First-principles data

We ran PET-OMAD-S (machine-learned potential) on cubic HfO2 and found that its unit-cell volume (Z = 4) is 127.0 Å³ and its volume per atom is 10.58 Å³.
When NbNi4Rh (F-43m) is calculated with r²SCAN, the unit-cell volume is 288.7 Å³ and the number of atoms in the cell is 24.
When Heusler Ni2MnSb is calculated with OFR2, the unit-cell volume (Z = 4) is 214.4 Å³.
We ran r²SCAN on TaHfCN (P4/mmm) and found that its unit-cell volume is 45.48 Å³ and its number of atoms in the cell is 4.
We ran r²SCAN on MnTbSb2 (P4/nmm) and found that its unit-cell volume is 197.3 Å³ and its number of formula units Z is 2.
When PtSiSb (P213) is calculated with r²SCAN, the unit-cell volume (Z = 4) is 236.3 Å³.
When Nb2CaBaO6 (P4mm) is calculated with SevenNet-l3i5 (machine-learned potential), the unit-cell volume is 139.4 Å³, the number of formula units Z is 1 and the volume per atom is 13.94 Å³.
We ran PET-OMAD-S+D3(BJ) (machine-learned potential) on MgHgSi2P4 (I-4) and found that its unit-cell volume is 322.8 Å³, its number of formula units Z is 2 and its volume per atom is 20.18 Å³.
When CuCs3FrBr3 (Amm2) is calculated with PBEsol, the unit-cell volume (16 atoms) is 755.4 Å³.
When AuPtTaMg (P4/nmm) is calculated with PBEsol, the unit-cell volume is 131.6 Å³, the number of atoms in the cell is 8 and the volume per atom is 16.45 Å³.
We ran r²SCAN on Bi3Mg4Sr2Sb (Amm2) and found that its unit-cell volume (Z = 2) is 613.6 Å³ and its volume per atom is 30.68 Å³.
We ran r²SCAN on C49 TiSi2 (Cmcm) and found that its unit-cell volume (Z = 4) is 169.9 Å³ and its volume per atom is 14.16 Å³.